Simulation summary

We ran r²SCAN on Sc2HfP3 in C2/m and found that its ⟨V_Bader⟩(Sc) is 10.5 Å³, its ⟨V_Bader⟩(Hf) is 13.2 Å³ and its ⟨V_Bader⟩(P) is 25.4 Å³.
When wurtz-kesterite Ag2ZnSiS4 is calculated with r²SCAN, the electron effective mass for density of states calculations is 0.23 m0, the valence-band DOS effective mass is 1.09 m0, the closest approach in energy of the next band to the lowest conduction band in the vicinity of the CBM is 1.00 eV, the smallest principal value of the conduction-band effective mass tensor is 0.21 m0, the m*e along the heaviest axis is 0.26 m0 and the energy separation between the CBM and the opposite-spin conduction band edge is 0.00 eV.